First-principles data

| formula | symmetry | case | functional | remark | result | observed |
|---|---|---|---|---|---|---|
| SrMn6O11 (strontium manganese oxide) | Cmc2_1, orthorhombic | at 600 K | r2SCAN+U | - | lattice thermal conductivity κ_L 2.3 W/m-K; lattice contribution to thermal conductivity in the isotopically pure limit 2.3 W/m-K; lattice thermal conductivity at a crystallite size of 100 nm 2.1 W/m-K; thermal diffusivity α (lattice only) 0.64 mm²/s; constant-volume heat capacity 3.62 MJ/(m³ K); anharmonic phonon line width in % of frequency (heat-capacity-weighted average) 3.8 | - |
| Ca3Si8P14 | P2_1/c, monoclinic | - | r2SCAN meta-GGA | - | hull distance 0.0 meV/atom; cohesive energy per atom 4.13 eV/atom; ρ 2.51 g/cm^3 | - |
| SrAgCu2F8 | I-4 | - | r2SCAN+U | - | hull distance 115 meV/atom; ρ 4.88 g/cm^3 | - |
| hexagonal InGaO3(0001) with an orthorhombic BaSiO3(001) overlayer | - | - | r2SCAN+rVV10 | - | work per unit area to separate the interface into two free surfaces 1.14 J m⁻²; smallest cross-interface atomic separation 1.90 Å; interface dipole potential step ΔV -1.62 eV | - |
| spinel Y2MgS4 | Fd-3m | Y vacancy, in the growth that favours it most | r2SCAN with HSE06 band edges | further charges may be stable | ΔE_f(q = +3) with the Fermi energy at the VBM 1.02 eV; ΔE_f(q = +2) with the Fermi energy at the VBM 1.58 eV; ΔE_f(q = +1) with the Fermi energy at the VBM 2.06 eV; ΔE_f(q = 0) with the Fermi energy at the VBM 3.85 eV; ΔE_f(q = -1) with the Fermi energy at the VBM 5.33 eV; ΔE_f(q = -2) with the Fermi energy at the VBM 6.44 eV | - |
| Ag12AuIn3 | P4/mmm | - | r2SCAN meta-GGA | - | density of states N(E) averaged over approximately E_F ± 0.4 eV 0.298 states/eV per atom | - |
| Zn2Sn2AsP3 | C2, monoclinic | n-type carriers | r2SCAN with spin–orbit coupling | - | highest power factor normalised by the relaxation time at room temperature 14 ×10¹⁰ W/(m K² s); highest power factor normalised by the relaxation time at 600 K 53 ×10¹⁰ W/(m K² s); highest power factor normalised by the relaxation time at 900 K 99 ×10¹⁰ W/(m K² s) | - |
| La4GaSeS2 | P2/m, monoclinic | - | r2SCAN+rVV10 | - | interband contribution to ε_2 at 3 eV 4.2; interband contribution to ε_2 at 5 eV 6.2 | - |
| GaAlTe3 (gallium aluminum telluride) | Cc, monoclinic | - | r2SCAN+rVV10 and r2SCAN | - | elastic modulus c44 16.8 GPa; elastic modulus c55 17.6 GPa; elastic modulus c66 22.1 GPa; elastic modulus c15 7.2 GPa; elastic modulus c25 -6.7 GPa; elastic modulus c35 -1.1 GPa | - |
| BaSrMgB2S6 | Cm, monoclinic | +2% biaxial strain in the (100) plane, other dimensions held | r2SCAN meta-GGA | - | softest optical mode frequency at q = 0 (negative if unstable) -54.60 1/cm; average high-frequency dielectric constant 4.568; static refractive index n(0) averaged over directions 2.137 | - |
| ScHfSi2 | Amm2 | - | r2SCAN meta-GGA | - | K_0 132 GPa | - |
| Hg2SeS | I-42d | - | r2SCAN+rVV10 | - | calculated energy band gap 0.00 eV | - |
| Nb-Sn compound NbSn2 | Fddd, orthorhombic | - | r2SCAN meta-GGA | - | Debye temperature from elastic wave velocities 287.6 K | - |
| beta-V2O5 | P21/m | - | rVV10 | - | E_f -2.44 eV/atom | V2O5 (Pmmn): formation enthalpy = -1561.5 kJ/mol, or -2.312 eV/atom |
| HfSnO4 (hafnium tin oxide) | I4_1/a, tetragonal | - | r2SCAN meta-GGA | - | hull distance 88 meV/atom; cohesive energy per atom 6.25 eV/atom; ρ 8.83 g/cm^3; energy of formation including the spin-orbit interaction -2.741 eV/atom | - |
| W-Pt-Al compound W6PtAl | Pm-3, cubic | on the lattice of Nb6PtAl | r2SCAN meta-GGA | - | room-temperature resistivity 67.1 μΩ·cm | - |
| Sr3W2O9 (strontium tungsten oxide) | C2/c, monoclinic | Tb_{Sr}, site 4e at 0 0.24 0.25 | HSE06 hybrid DFT | further charges may be stable; 4f levels left out | (+1/0) charge transition level above the VBM 3.77 eV; donor ionization energy (+1/0) 0.53 eV | - |
| RhAs2 | P21/c | - | HSE06 with spin–orbit coupling | - | electrical conductivity per relaxation time σ/τ of the undoped material at 600 K 0.019 ×10¹⁸ per Ω m s; electrical conductivity per relaxation time σ/τ of the undoped material at 900 K 0.38 ×10¹⁸ per Ω m s | - |
| glassy Si-Mg-O-N (cation ratio Si:Mg = 85:15, N/(N+O) = 0.24) | - | - | a learned potential | - | mass density 2.534 g/cm^3; atomic density 76.134 atoms/nm³; mean cation coordination number 4.093 | - |
| K2Au2Se3 (potassium gold selenide) | C2/c, monoclinic | - | r2SCAN+rVV10 | - | K 3p PDOS per atom integrated over occupied states 6.0; centroid of the occupied K 3p PDOS (E_VBM = 0) -13.60 eV; Au 5d PDOS per atom integrated over occupied states 9.6; centroid of the occupied Au 5d PDOS (E_VBM = 0) -3.20 eV; Se 4p PDOS per atom integrated over occupied states 4.6; centroid of the occupied Se 4p PDOS (E_VBM = 0) -2.28 eV | - |
| Ni-Pd-Sn compound Ni3Pd3Sn2 | Pmmm, orthorhombic | - | r2SCAN meta-GGA | - | total DOS at the Fermi energy calculated with SOC 0.43 per eV per atom | - |
| Ba2MnS4 | I4/mmm | - | r2SCAN+rVV10 | - | magnetization M 0.45 μB/atom | - |
| Pb5CdSeTe5 | P3m1, trigonal | - | PET-OMAD-S (machine-learned potential) | - | softest optical mode frequency at q = 0 (negative if unstable) 26.43 1/cm | - |
| Ba-Au-In-Ga compound Ba2Au6InGa | C2/m, monoclinic | - | r2SCAN meta-GGA | - | interband contribution to ε_2 at 3 eV 6.1; interband contribution to ε_2 at 5 eV 4.5 | - |